First-principles data

* Y2TaPt4Ga3 (P-4m2): r2SCAN (remark: metallic, and in good metals electrons carry most of the heat) ratio of bulk modulus to shear modulus 4.87, longitudinal sound velocity 4.00 km s⁻¹, transverse wave speed cT 1.61 km s⁻¹, average sound velocity 1.82 km s⁻¹, θD 204 K, minimum lattice thermal conductivity 0.57 W/(m·K)
* Ti4MoPd3 (P4/mmm): r2SCAN (remark: metallic, and in good metals electrons carry most of the heat) ratio of bulk modulus to shear modulus 4.79, longitudinal sound velocity 5.09 km s⁻¹, transverse wave speed cT 2.06 km s⁻¹, average sound velocity 2.33 km s⁻¹, θD 276 K, minimum lattice thermal conductivity 0.81 W/(m·K)
* Y4CoCr3O12 (P-1): r2SCAN+U ratio of bulk modulus to shear modulus 1.95, longitudinal sound velocity 7.66 km s⁻¹, transverse wave speed cT 4.23 km s⁻¹, average sound velocity 4.71 km s⁻¹, θD 635 K, minimum lattice thermal conductivity 1.8 W/(m·K)
* Ba2BiGa11O20 (Cm): r2SCAN ratio of bulk modulus to shear modulus 1.94, longitudinal sound velocity 5.34 km s⁻¹, transverse wave speed cT 2.95 km s⁻¹, average sound velocity 3.29 km s⁻¹, θD 415 K, minimum lattice thermal conductivity 1.1 W/(m·K)
* Ge2 Mg1 Mn1 O6 (C2/c, No. 15): r2SCAN+U ratio of bulk modulus to shear modulus 1.98, longitudinal sound velocity 6.60 km s⁻¹, transverse wave speed cT 3.62 km s⁻¹, average sound velocity 4.04 km s⁻¹, θD 534 K, minimum lattice thermal conductivity 1.5 W/(m·K)
* intermetallic CaInGa (P6₃mc, No. 186): r2SCAN (remark: metallic, and in good metals electrons carry most of the heat) ratio of bulk modulus to shear modulus 1.21, longitudinal sound velocity 4.49 km s⁻¹, transverse wave speed cT 2.81 km s⁻¹, average sound velocity 3.10 km s⁻¹, θD 320 K, minimum lattice thermal conductivity 0.68 W/(m·K)
* barium fluorapatite (Ba₅(PO₄)₃F): r2SCAN ratio of bulk modulus to shear modulus 2.32, longitudinal sound velocity 4.85 km s⁻¹, transverse wave speed cT 2.54 km s⁻¹, average sound velocity 2.84 km s⁻¹, θD 331 K, minimum lattice thermal conductivity 0.85 W/(m·K)
* O8 Te1 Ti3 (P1, No. 1): r2SCAN ratio of bulk modulus to shear modulus 0.62, longitudinal sound velocity 2.98 km s⁻¹, transverse wave speed cT 2.13 km s⁻¹, average sound velocity 2.31 km s⁻¹, θD 261 K, minimum lattice thermal conductivity 0.58 W/(m·K)
* AgTaMoO₆ (silver tantalum molybdenum oxide) (P3̄1c, No. 163): r2SCAN ratio of bulk modulus to shear modulus 3.00, longitudinal sound velocity 4.23 km s⁻¹, transverse wave speed cT 2.03 km s⁻¹, average sound velocity 2.28 km s⁻¹, θD 289 K, minimum lattice thermal conductivity 0.84 W/(m·K)
* Br1 H3 Li4 O3 (P2₁/m, No. 11): r2SCAN ratio of bulk modulus to shear modulus 2.12, longitudinal sound velocity 4.27 km s⁻¹, transverse wave speed cT 2.30 km s⁻¹, average sound velocity 2.56 km s⁻¹, θD 334 K, minimum lattice thermal conductivity 0.94 W/(m·K)
* hollandite-type BaRu₆O₁₂: r2SCAN (remark: metallic, and in good metals electrons carry most of the heat) ratio of bulk modulus to shear modulus 2.91, longitudinal sound velocity 5.71 km s⁻¹, transverse wave speed cT 2.77 km s⁻¹, average sound velocity 3.12 km s⁻¹, θD 403 K, minimum lattice thermal conductivity 1.2 W/(m·K)
* Cs2KCoF6 (Immm): r2SCAN+U ratio of bulk modulus to shear modulus 2.42, longitudinal sound velocity 3.80 km s⁻¹, transverse wave speed cT 1.96 km s⁻¹, average sound velocity 2.20 km s⁻¹, θD 249 K, minimum lattice thermal conductivity 0.62 W/(m·K)